[DFT-r2SCAN] L12 TiPd3 (space group Pm-3m, #221) (remark: metallic, and in good metals electrons carry most of the heat): electronic thermal conductivity from the Wiedemann–Franz law at 300 K = 57 W/(m·K), ratio of bulk to shear moduli (K/G) = 2.14, longitudinal speed of sound = 5.59 km s⁻¹, transverse sound velocity = 3.00 km s⁻¹, average acoustic velocity = 3.35 km s⁻¹, Debye temperature θD = 407 K, lower limit of lattice thermal conductivity = 1.1 W/(m·K)